Simulation summary

formula & space group & theory & result \\
\hline
Mg$_{2}$Rh$_{3}$Si & Cmmm & DFT-r2SCAN & cell volume 330.2 Å³; number of formula units Z 4 \\
PbGeO$_{4}$ & Cmmm & DFT-PBE & cell volume (Z = 2) 148.6 Å³ \\
Sr$_{7}$MnTaW$_{7}$O$_{32}$ & P1 & r2SCAN+U+rVV10 & cell volume 668.6 Å³; number of atoms in the cell 48 \\
Na6ZnSn2 & C2/m & optB88-vdW & cell volume (18 atoms) 506.8 Å³ \\
Cu$_{2}$Hg$_{2}$SnO$_{5}$ & R$\bar{3}$m & r2SCAN+rVV10 & cell volume (hexagonal axes, 30 atoms) 412.2 Å³ \\
Ta2Re & P-3m1 & DFT-r2SCAN & cell volume 50.01 Å³; number of formula units Z 1 \\
CsW2O6 & Fd-3m & DFT-PBE & cell volume 1139 Å³; number of formula units Z 8 \\
Sc$_{4}$Mg$_{3}$Al & P4/mmm & DFT-r2SCAN & cell volume (Z = 1) 177.1 Å³ \\